Within r²SCAN+U, Mn2FeGaO6 (P1) is found to have a bulk over shear modulus of 2.63, a longitudinal sound speed of 7.28 km/s, a transverse sound speed of 3.66 km/s, a mean sound speed of 4.10 km/s, a Debye temperature of 564 K and a minimum lattice thermal conductivity of 1.7 W/(m K).

MnO14P4V (P1, triclinic) was studied in r²SCAN+U, where its bulk over shear modulus equals 1.49, its longitudinal sound speed equals 6.16 km/s, its transverse sound speed equals 3.67 km/s, its mean sound speed equals 4.06 km/s, its Debye temperature equals 518 K and its minimum lattice thermal conductivity equals 1.4 W/(m K).

Within r2SCAN meta-GGA, F3Zn (Pm-3m, cubic) (remark: metallic, and in good metals electrons carry most of the heat) is found to have a bulk over shear modulus of 2.35, a longitudinal sound speed of 6.30 km/s, a transverse sound speed of 3.28 km/s, a mean sound speed of 3.67 km/s, a Debye temperature of 457 K and a minimum lattice thermal conductivity of 1.3 W/(m K).

Bi2IrMgO6 (P21/c, monoclinic) was studied in r2SCAN meta-GGA, where its bulk over shear modulus equals 1.78, its longitudinal sound speed equals 4.38 km/s, its transverse sound speed equals 2.48 km/s, its mean sound speed equals 2.76 km/s, its Debye temperature equals 353 K and its minimum lattice thermal conductivity equals 0.96 W/(m K).